Simulation summary

| compound | space group | case | method | remark | result |
|---|---|---|---|---|---|
| Ba2Cu(OH)6 | P2_1/c | - | r2SCAN | - | distance to the next valence band of its spin 0.52 eV |
| Ba2ZnAlF9 | Pnma | - | r2SCAN | - | electron density of states mass 0.56 m_e; effective density of conduction states at 300 K 1.1e+19 per cm³; distance to the next conduction band 0.22 eV; hole mass 9.7 m_e; hole density of states mass 16 m_e; effective density of valence states at 300 K 1.6e+21 per cm³ |
| TmRuSi | Pnma | - | r2SCAN | - | resistivity times mean free path along worst axis 28.8 ×10⁻¹⁶ Ω m² |
| CuCoF4 | Cmmm | - | r2SCAN+U | - | nearest neighbours (Cu–F) 1.89 Å; nearest neighbours (Co–F) 1.98 Å |
| HfVPd14 | P4/mmm | - | r2SCAN | - | mean Bader charge (Hf) 1.87 e; mean Bader charge (V) 1.31 e; mean Bader charge (Pd) -0.23 e |
| BaCdAsH | P4/nmm | - | r2SCAN | - | formation energy -0.77 eV/atom |
| ZrFeP | P4/nmm | - | r2SCAN | - | field gradient Vzz (Zr) -2.05 ×10²¹ V/m²; field gradient's asymmetry (Zr) 0.00; quadrupole coupling size (Zr) 8.71 MHz; highest NQR line (Zr) 2.61 MHz; field gradient Vzz (Fe) 0.18 ×10²¹ V/m²; field gradient's asymmetry (Fe) 0.00 |
| Zr2Pd4ZnAl | P-3m1 | neutral vacancy on the aluminum sublattice (V_{Al}), 72-atom cell, from the pure elements | r2SCAN | - | formation energy 2.49 eV |
| Rb3K3ZnF8 | R-3m | - | r2SCAN | - | energy above hull 42 meV/atom; cohesive energy 3.73 eV/atom; density 3.22 g/cm³ |
| PtBe5 | F-43m | - | r2SCAN | - | field gradient Vzz (Pt) 0.00 ×10²¹ V/m² |
| Na2UF8 | I4/mmm | p-type transport | HSE06+SOC | The holes are so heavy that they may hop rather than move in bands, which the calculation assumes | highest power factor over relaxation time (300 K) 7.4 ×10¹⁰ W/(m K² s); highest power factor over relaxation time (600 K) 11 ×10¹⁰ W/(m K² s); highest power factor over relaxation time (900 K) 12 ×10¹⁰ W/(m K² s) |
| Pd2Sn3 | P63/mmc | -3% biaxial strain in the (10-10) plane | PBEsol | - | volume 20.7 Å³/atom |
| TlNiVBr6 | C2 | - | r2SCAN+U+rVV10 | - | volume 30.0 Å³/atom |
| LuYO2(O2) | Cm | - | r2SCAN | signs depend on the cell's orientation | piezoelectric strain coefficient (d11) -2.2 pC/N; piezoelectric strain coefficient (d12) 1.9 pC/N; piezoelectric strain coefficient (d13) 0.1 pC/N; piezoelectric strain coefficient (d15) -2.1 pC/N; piezoelectric strain coefficient (d24) 0.4 pC/N; piezoelectric strain coefficient (d26) 0.8 pC/N |
| La2PdGa7 | P-4m2 | - | r2SCAN | - | field gradient Vzz (La) -4.10 ×10²¹ V/m²; field gradient's asymmetry (La) 0.33; quadrupole coupling size (La) 20.4 MHz; highest NQR line (La) 4.33 MHz; field gradient Vzz (Pd) -3.82 ×10²¹ V/m²; field gradient's asymmetry (Pd) 0.00 |
| Mg2Si2AsP3 | C2 | (30-1) surface, ending in P over Mg2Si2AsP, from the bulk band edges | HSE06 | - | surface electron affinity 4.00 eV |
| (010)-oriented MnFeSi2O6 surface | C2/c | top layer half a plane of Fe, then 2 O | r2SCAN+U | - | outer atoms move out from slab middle (Fe) -0.32 Å |
| CaFeIr | Imma | - | r2SCAN | - | log moment slope with log volume 0.61; hydrostatic bulk modulus 118 GPa |
| SrPdSn2Si | I4mm | - | r2SCAN | - | absorption of a small sphere in water (400 to 700 nm) 12 μm²/μm³; absorption of a small sphere in water (700 to 1350 nm) 6.3 μm²/μm³ |
| ScAlTiO5 | Pnma | - | r2SCAN | - | formation energy -3.45 eV/atom |
| GeSi3C3Sn | Pm | arsenic-for-tin substitution (As_{Sn}), 1 in 4 | PBEsol+D3(BJ) | doubtful: it includes the strain energy of another functional's geometry | substitution energy 0.93 eV |
| zinc-blende BeS | - | -0.75% biaxial strain in the (111) plane | DD-RSH-CAM | - | calculated smallest direct gap 7.286 eV |
| C6H14Cl2N8Sn | P2_1/c | - | r2SCAN+rVV10 | - | nearest neighbours (N–H) 1.02 Å; nearest neighbours (C–H) 1.08 Å; nearest neighbours (C–N) 1.31 Å; nearest neighbours (Sn–C) 2.12 Å; nearest neighbours (H–Cl) 2.29 Å |
| Ca2Mg5As3N2 | I4/mmm | - | r2SCAN | - | calculated band gap 0.00 eV |